Computed values

crystal & space group & system & method & remark & result & experiment \\
\hline
C$_{6}$H$_{16}$Cu$_{2}$F$_{4}$N$_{2}$O$_{6}$P$_{2}$ & #14 & - & r²SCAN+rVV10 & - & mean atoms-in-molecules (AIM) basin volume for N 12.0 Å3; mean atoms-in-molecules (AIM) basin volume for H 5.4 Å3; mean atoms-in-molecules (AIM) basin volume for Cu 9.9 Å3; mean atoms-in-molecules (AIM) basin volume for C 7.8 Å3; mean atoms-in-molecules (AIM) basin volume for P 2.8 Å3; mean atoms-in-molecules (AIM) basin volume for O 14.9 Å3 & - \\
Ga2SnCl8 & C2/m & - & r²SCAN+rVV10 & - & enthalpy of formation -1.33 eV per atom & - \\
IrMoNb$_{6}$ & #38 & - & r2SCAN & - & average Nb Bader charge 0.42 e; average Mo Bader charge -0.57 e; average Ir Bader charge -1.97 e & - \\
In8P3As5 & Cm & Hg substituting for In (site 6 of 6), 1 in 16 & SCAN+rVV10 & - & calculated E$_{LUMO}$ − E$_{HOMO}$ 0.000 eV & - \\
MgNiVO(PO4)2 & Pnma & - & r²SCAN+U & - & P–O nearest-neighbor distance 1.51 angstrom; V–O nearest-neighbor distance 1.69 angstrom; Ni–O nearest-neighbor distance 2.00 angstrom; Mg–O nearest-neighbor distance 2.03 angstrom & - \\
NaLaTe2O6 & C2/c & - & r2SCAN & - & energy above the convex hull 29 meV/atom; atomisation energy per atom 4.62 eV per atom; calculated density 5.66 g/cm³; ΔE$_{f}$ with SOC -1.951 eV per atom & - \\
SSeSr$_{2}$ & #123 & - & PBEsol & - & κ$_{l}$,avg (300 K) 8.127 W/(m K); phonon thermal conductivity κ$_{ph}$ in the plane normal to c at 300 K 8.307 W/(m K); κ$_{L}$,c(300 K) 7.769 W/(m K); isotropic average of the lattice thermal conductivity tensor at 300 K in the absence of isotopic disorder 8.294 W/(m K) & - \\
CMgTi$_{3}$ & #221 & at the lattice parameters of Ti$_{3}$AlC & PBEsol & - & lowest zone-center optical phonon frequency (negative if imaginary) 225.4 cm^-1 & - \\
Ga3AlO6 & R-3 & at 600 K & r2SCAN & - & upper cut-off frequency enclosing 50% of the integrated spectral thermal conductivity κ(ω) 94 cm^-1; upper cut-off frequency enclosing 90% of the integrated spectral thermal conductivity κ(ω) 208 cm^-1 & - \\
Rb$_{2}$Co(SeO$_{4}$)$_{2}$·6H$_{2}$O Tutton's salt & - & - & r²SCAN+U & - & conduction-band effective mass 0.63 mₑ & - \\
anti-ThCr2Si2-type Gd$_{2}$BiO$_{2}$(001) on orthorhombic BaNb$_{2}$O$_{6}$(021) & - & - & r²SCAN+rVV10 with HSE06 band edges & this method failed a lab check: a barrier's change between two metals on one substrate; 4f levels left out & barrier height Φ$_{Bn}$ 0.30 eV; barrier height Φ$_{Bp}$ 4.04 eV & - \\
Sb$_{2}$S$_{3}$ (antimony sulfide) & #12 & - & r²SCAN+rVV10 & - & calculated electronic band gap 1.23 eV & Sb2S3 (Pnma): band gap 1.63 eV (300 K, direct) \\
RuSe$_{2}$ (ruthenium diselenide) & #11 & - & r²SCAN+rVV10 & - & overall nucleus-to-nucleus thickness of the 2D sheet 3.31 angstrom; layer-to-layer distance in the crystal 5.85 angstrom; shortest interlayer contact 3.35 angstrom & - \\
InTi & #51 & (110) surface plane, 10.2-Å-thick slab & HSE06 & - & D(E) averaged from about 0.2 eV below to about 0.2 eV above E$_{F}$ 0.583 states/eV per atom & - \\
Hg$_{3}$S$_{2}$Se & #36 & - & r²SCAN with spin–orbit coupling & The undoped crystal's own electrons and holes change the coefficient by 10 μV/K or more up to 10¹⁹ per cm³ at 300 K, up to 10²⁰ at 600 K and up to 10²⁰ at 900 K, and the second set's often at heavier doping and lower temperature too. Those values, of which some even have their sign reversed, hang on the gap, and on giving electrons and holes the same relaxation time. r2SCAN can close a real gap. HSE06 gives these bands a gap of 0.23 eV & intrinsic Seebeck coefficient along the a axis at 300 K -57 μV K⁻¹; intrinsic Seebeck coefficient along the a axis at 600 K -56 μV K⁻¹; intrinsic Seebeck coefficient along the a axis at 900 K -54 μV K⁻¹; Seebeck tensor component S$_{bb}$ at 300 K without doping -56 μV K⁻¹; Seebeck tensor component S$_{bb}$ at 600 K without doping -55 μV K⁻¹; Seebeck tensor component S$_{bb}$ at 900 K without doping -53 μV K⁻¹ & - \\
NO$_{3}$TaTi$_{3}$ & #38 & (110) surface plane & r2SCAN & - & E$_{vac}$ − E$_{F}$ 3.76 eV & - \\